Simulation summary

Task: estimate the Vashishta (force field) result for tetragonal SiO2 (I-4m2, No. 119).
Answer: volume of the conventional unit cell 616.5 Å³ and number of atoms in the cell 30

Task: estimate the r²SCAN result for GdPt2Ge2 (I4/mmm).
Answer: cell volume (10 atoms) 186.8 Å³

Task: estimate the rigid-ion Morse (force field) result for monoclinic SnGeSiO6 (P2, No. 3).
Answer: cell volume V (Z = 1) 161.9 Å³

Q: What does r²SCAN give for tetragonal MoBe8Ge4Si3P16 (I-4, No. 82)?
A: The unit cell volume is 1108 Å³ and the number of formula units Z is 2.

Task: estimate the PET-OMAD-S (machine-learned potential) result for orthorhombic Al3N2As (Cmc21, No. 36).
Answer: unit-cell volume 323.0 Å³ and number of formula units Z 4

Q: What does EAM (force field) give for cubic PtFe (Pm-3m, No. 221) (remark: not the ground state)?
A: The conventional cell volume (2 atoms) is 24.60 Å³.

Q: What does r²SCAN give for Gd2MgHfO6 (Ibca)?
A: The volume of the conventional unit cell is 1101 Å³ and the number of atoms in the cell is 80.

Q: What does MS2 give for tetragonal Na2TlPS4 (I-42m, No. 121)?
A: The unit-cell volume is 396.4 Å³ and the number of atoms in the cell is 16.

Task: estimate the r²SCAN result for monoclinic Sc2SnS4 (C2/m, No. 12).
Answer: volume of the unit cell (Z = 2) 329.2 Å³

Task: estimate the HSE06+D3 result for cubic Na2MgSi (F-43m, No. 216).
Answer: cell volume (16 atoms) 305.6 Å³ and volume per atom 19.10 Å³

Q: What does GGA-PBEsol give for tetragonal GaHCl (I4/mmm, No. 139) (remark: doubtful: two programs disagree under PBEsol)?
A: The volume of the unit cell (12 atoms) is 287.0 Å³.

Q: What does GGA-PBE give for monoclinic ordered PtGe0.5Si0.5 (P21, No. 4)?
A: The unit cell volume is 135.2 Å³ and the number of atoms in the cell is 8.

Q: What does r²SCAN give for Ca3Nd2UN6 (C2/m)?
A: The volume of the conventional unit cell (Z = 2) is 377.8 Å³.

Task: estimate the r²SCAN result for trigonal SrAgAu2Ga2 (P-3m1, No. 164).
Answer: unit cell volume 126.8 Å³ and number of formula units Z 1

Task: estimate the GGA-PBEsol result for FrK2Ag2AuBi2 (C2/m).
Answer: cell volume 521.8 Å³ and number of atoms in the cell 16

Q: What does GAM give for MgHg4SeTe4 (R3m)?
A: The unit cell volume (hexagonal axes) is 1118 Å³ and the number of formula units Z is 3.

Task: estimate the GGA-PBEsol result for monoclinic Pb3SnTe4 (C2/m, No. 12).
Answer: unit cell volume (Z = 2) 525.7 Å³

Task: estimate the GGA-PBEsol result for monoclinic Ti3Co2Ni2Zn (Cm, No. 8).
Answer: unit-cell volume (16 atoms) 199.4 Å³ and volume per atom 12.46 Å³

Task: estimate the optB86b-vdW result for tetragonal TaRhCoZn (I-4m2, No. 119).
Answer: volume of the unit cell 109.3 Å³ and number of atoms in the cell 8

Task: estimate the r²SCAN result for rocksalt InSe (Fm-3m, No. 225).
Answer: volume of the conventional unit cell 202.2 Å³ and number of atoms in the cell 8

Q: What does BLYP give for tetragonal Sr2CaSnO (P4/mmm, No. 123)?
A: The unit-cell volume (Z = 1) is 135.5 Å³.

Q: What does r²SCAN give for rhombohedral Nb2NiAl3 (R-3m, No. 166)?
A: The unit-cell volume (hexagonal axes, 18 atoms) is 266.7 Å³.

Q: What does optB88-vdW give for rhombohedral TaHfCN (R3m, No. 160)?
A: The cell volume V (hexagonal axes) is 136.8 Å³ and the number of atoms in the cell is 12.

Q: What does r²SCAN give for Nb3RuAs8 (Cm)?
A: The unit cell volume is 428.2 Å³ and the number of formula units Z is 2.